According to r²SCAN with HSE06 band edges, N_O in I1 La1 O9 V2 (Pbcm) (crystallographic site 4d, (x, y, z) = (0.46, 0.78, 0.25)) (remark: further charges may be stable) has a (3+/2+) defect level above the top of the valence band of 1.03 eV, a (3+/2+) defect level below the bottom of the conduction band of 2.92 eV, a (2+/+) defect level above the top of the valence band of 1.29 eV, a (2+/+) defect level below the bottom of the conduction band of 2.66 eV, a (+/-) defect level above the top of the valence band of 1.75 eV and a (+/-) defect level below the bottom of the conduction band of 2.20 eV. At the r²SCAN with HSE06 band edges level, As_Se in Au1 Cu1 Se4 (P21/m) (site multiplicity 2, Wyckoff letter e, coordinates 0.57 0.25 0.63) shows a (0/-) defect level above the top of the valence band of 0.13 eV and a (0/-) defect level below the bottom of the conduction band of 0.35 eV. At the DD-RSH-CAM level, Sn_Bi in Bi1 O11 Sr2 V3 (P-1) shows a (+/0) defect level above the top of the valence band of 2.81 eV and a (+/0) defect level below the bottom of the conduction band of 2.60 eV. At the DD-RSH-CAM level, Li on Mg's site in rock-salt MgS (Fm-3m) (remark: further charges may be stable) shows a (0/-) defect level above the top of the valence band of 0.51 eV and a (0/-) defect level below the bottom of the conduction band of 3.95 eV. According to HSE06 hybrid DFT, N vacancy in Y2(CN2)3 (R-3c) has a (2-/3-) defect level above the top of the valence band of 5.20 eV and a (2-/3-) defect level below the bottom of the conduction band of 0.03 eV. According to r²SCAN with HSE06 band edges, Mg on Cu's site in CuInSeS (Cc) has a (+/0) defect level above the top of the valence band of 0.99 eV and a (+/0) defect level below the bottom of the conduction band of 0.01 eV. According to HSE06 hybrid DFT, Si on N's site in Ba2VN3 (Cmce) (site 8f at 0 0.1 0.37) has a (0/-) defect level above the top of the valence band of 1.53 eV and a (0/-) defect level below the bottom of the conduction band of 0.87 eV. According to HSE06 hybrid DFT, H_i in Lu1 O4 Ta1 (I41/a) has a (+/-) defect level above the top of the valence band of 4.10 eV and a (+/-) defect level below the bottom of the conduction band of 1.91 eV.